W6Mo5Mn in P-1 / DFT-r2SCAN / nearest neighbours (W–Mo): 2.70 Å / nearest neighbours (W–W): 2.70 Å / nearest neighbours (Mo–Mn): 2.73 Å
PuH2I3 in #2 / r²SCAN+rVV10 / nearest neighbours (H–H): 0.75 Å / nearest neighbours (Pu–I): 3.10 Å
Mg2AlB6 in #55 / DFT-r2SCAN / nearest neighbours (B–B): 1.71 Å / nearest neighbours (Al–B): 2.25 Å / nearest neighbours (Mg–B): 2.43 Å
TlCr3V2S8 in Cm / DFT-r2SCAN / nearest neighbours (V–S): 2.33 Å / nearest neighbours (Cr–S): 2.35 Å / nearest neighbours (Tl–S): 3.26 Å
TiWCr in #107 / DFT-r2SCAN / nearest neighbours (W–Cr): 2.55 Å / nearest neighbours (Ti–Cr): 2.67 Å
C4H6BCrF5N2 in C2/c / r²SCAN+rVV10 / nearest neighbours (C–H): 1.09 Å / nearest neighbours (C–N): 1.15 Å / nearest neighbours (B–F): 1.39 Å / nearest neighbours (Cr–F): 1.95 Å
Mg4Rh7Sb6 in #229 / DFT-r2SCAN / nearest neighbours (Rh–Sb): 2.65 Å / nearest neighbours (Mg–Rh): 3.01 Å
ZrNi4In in #216 / DFT-r2SCAN / nearest neighbours (Ni–Ni): 2.42 Å / nearest neighbours (Ni–In): 2.84 Å / nearest neighbours (Zr–Ni): 2.85 Å
BiZrTaO6 in #163 / DFT-r2SCAN / nearest neighbours (Ta–O): 1.99 Å / nearest neighbours (Zr–O): 2.10 Å / nearest neighbours (Bi–O): 2.39 Å
TiVMnCo in #216 / DFT-r2SCAN / nearest neighbours (Ti–Co): 2.52 Å / nearest neighbours (Ti–Mn): 2.52 Å / nearest neighbours (V–Mn): 2.52 Å
CrFeRh4Ga2 in #123 / DFT-r2SCAN / nearest neighbours (Fe–Rh): 2.59 Å / nearest neighbours (Rh–Ga): 2.59 Å / nearest neighbours (Cr–Rh): 2.61 Å
HfW2O8 in P213 / DFT-r2SCAN / nearest neighbours (W–O): 1.71 Å / nearest neighbours (Hf–O): 2.04 Å
MgGa2GeN4 in #121 / DFT-r2SCAN / nearest neighbours (Ge–N): 1.87 Å / nearest neighbours (Ga–N): 1.96 Å / nearest neighbours (Mg–N): 2.06 Å
Sc2Rh5ZnB2 in #127 / DFT-r2SCAN / nearest neighbours (Rh–B): 2.17 Å / nearest neighbours (Rh–Zn): 2.60 Å / nearest neighbours (Sc–B): 2.60 Å
Na2AgNbSe4 in I-42m / DFT-r2SCAN / nearest neighbours (Nb–Se): 2.43 Å / nearest neighbours (Ag–Se): 2.72 Å / nearest neighbours (Na–Se): 3.16 Å
TiPt12In3 in P4/mmm / DFT-r2SCAN / nearest neighbours (Pt–Pt): 2.74 Å / nearest neighbours (Ti–Pt): 2.74 Å / nearest neighbours (Pt–In): 2.82 Å